Calculated properties

In4P3As (I212121), neutral As vacancy, 32-atom cell by r²SCANh => calculated largest Eg near the Fermi energy 0.242 eV, calculated HOMO-LUMO energy gap ΔEHL 0.000 eV
Na3Sr2YbSb2As (Amm2) by r²SCAN+rVV10 => energy above the hull (EAH) 61 meV atom⁻¹, energy of cohesion 3.01 eV atom⁻¹, D_calc 4.73 g cm⁻³, SOC-corrected formation energy -0.982 eV atom⁻¹
In2Ge (Fm-3m) by WC (remark: doubtful: it includes the strain energy of another functional's geometry) => formation energy 0.10 eV atom⁻¹
Na4DyPu3S8 (R-3m) by r2SCAN => μ_net without 4f moments 15.00 μB per formula unit, magnetic polarization J with 4f moments omitted 0.46 T
YCr2Ge2 (I4/mmm) by r2SCAN => D_calc 6.214 g cm⁻³, avg. NN distance rNN 2.625 angstrom, a-axis length 4.046 angstrom, c-axis length 11.04 angstrom, mean distance d_avg of the 5 nearest atoms from the Ge site 2.521 angstrom
Cd6SeS3Te2 (C2) by HSE06 => cell volume per atom 29.1 A^3/atom
HoPdBi (F-43m) by r2SCAN (remark: without LO-TO splitting) => top zone-centre optical mode 139 1/cm
Cu3TaTe2Se2 (Cmm2), valence-band holes by HSE06+SOC => Seebeck coefficient S at T = 600 K and doping concentration 1e+18 cm⁻³ 490 μV/K, Seebeck coefficient S at T = 600 K and doping concentration 1e+19 cm⁻³ 296 μV/K, Seebeck coefficient S at T = 600 K and doping concentration 1e+20 cm⁻³ 137 μV/K, Seebeck coefficient S at T = 600 K and doping concentration 1e+21 cm⁻³ 79 μV/K
SrAu4Al4 (I4/m) by r2SCAN (remark: metallic, and in good metals electrons carry most of the heat) => B/G 2.39, speed of longitudinal sound waves 4.04 km s⁻¹, transverse elastic wave velocity vt 2.09 km s⁻¹, mean sound velocity vm 2.34 km s⁻¹, T_Debye 254 K, minimal lattice thermal conductivity (k_min) 0.61 W/m·K
CuSe2Br (P21/c), at 300 K by r²SCAN+rVV10 => wavenumber below which vibrational modes carry 50% of the heat current 28 1/cm, wavenumber below which vibrational modes carry 90% of the heat current 62 1/cm
La5Tl3(101) (I4/mcm) by RPBE (remark: on (101), next to La) => Ea(CH4(g) dissociative adsorption, RPBE) 0.93 eV, RPBE energy of the CH4 dissociation transition state relative to the gas-phase molecule and clean surface 0.93 eV, E_ads(dissociated CH4, adjacent fragments, RPBE) -0.28 eV
PtSnS (Pca21), electrons by HSE06+SOC => Seebeck coefficient S at T = 600 K and doping concentration 1e+18 cm⁻³ -542 μV/K, Seebeck coefficient S at T = 600 K and doping concentration 1e+19 cm⁻³ -349 μV/K, Seebeck coefficient S at T = 600 K and doping concentration 1e+20 cm⁻³ -182 μV/K, Seebeck coefficient S at T = 600 K and doping concentration 1e+21 cm⁻³ -78 μV/K